Computed values

WGe2/BP(001) Schottky junction by r2SCAN with HSE06 band edges (remark: this method failed a lab check: a barrier's change between two contacts on one III–V crystal; this method failed a lab check: a barrier's change between two nitrides or other such compounds on Si or Ge) → n-type Schottky barrier height 1.67 eV, p-type Schottky barrier height 0.28 eV
MnGaAl3 (Imma), -0.75% biaxial strain in the (001) plane by optPBE-vdW → magnetization M 0.10 Bohr magnetons per atom
HfTaCo2 (No. 63) by r²SCAN → principal EFG component Vzz at the Hf site -4.86 ×10²¹ V/m², Hf quadrupolar asymmetry parameter ηQ 0.47, Hf quadrupolar coupling constant CQ (absolute value) 396 MHz, highest ν_NQR(Hf) 82.9 MHz, principal EFG component Vzz at the Ta site 4.26 ×10²¹ V/m², Ta quadrupolar asymmetry parameter ηQ 0.65
K3ReClF6 (No. 127) by r²SCAN (remark: has imaginary modes) → frequency of the most unstable phonon mode -48 cm^-1, phonon cutoff frequency 609 cm^-1
MoCrP2 (No. 194) by r²SCAN → mean atoms-in-molecules (AIM) charge on Mo 0.89 e, mean atoms-in-molecules (AIM) charge on Cr 1.01 e, mean atoms-in-molecules (AIM) charge on P -0.95 e
sanmartinite (ZnWO4), at 300 K by r²SCAN → median phonon mean free path for heat conduction 12 nm, median group velocity of heat-carrying phonons 2.6 km s⁻¹, median phonon lifetime (heat-carrying modes) 4.9 ps
Hf2S(0001) on a Mg4Nb2O9(0001) substrate by r2SCAN+rVV10 → minimum interfacial distance 2.12 Å, interfacial dipole shift 2.47 eV
UCm6O12 (No. 148) by r²SCAN → conduction-band density-of-states effective mass 22 m₀, electron effective density of states (Nc) at 300 K 2.5e+21 per cm³, ΔE to next CB (same spin) 0.68 eV, effective mass of holes 14 m₀, mdh* 13 m₀, effective valence band density of states (300 K) 1.2e+21 per cm³
Zn2NiSeO6 (No. 15), at 300 K by r2SCAN+U → cubic anharmonic force as a percentage of the harmonic force at classical thermal displacements 14, four-phonon percentage of the total scattering rate of heat-carrying phonons 5, tunnelling contribution as a percentage of thermal conductivity 3
Zn2PdO4 (No. 91) by r²SCAN → Zn RMS displacement per axis at 0 K 0.041 Å, Pd RMS displacement per axis at 0 K 0.029 Å, O RMS displacement per axis at 0 K 0.052 Å
Ruddlesden–Popper BaLa2In2O7, K substitutional on Ba by r2SCAN with HSE06 band edges (remark: further charges may be stable) → full width at half maximum of the emission band at 300 K for electron capture at charge 0 0.60 eV
Co2Ni2InSb (No. 187) by SevenNet-0 (machine-learned potential) (remark: not the ground state) → formation energy from the elements 0.04 eV per atom